- TiNb6Se13 [P21/m]: r2SCAN+rVV10 cell volume 1727 Å³, number of formula units Z 4
- HfZr2SiO8 [C2/m]: SevenNet-0+D3(BJ) (machine-learned potential) volume of the conventional unit cell 278.1 Å³, number of formula units Z 2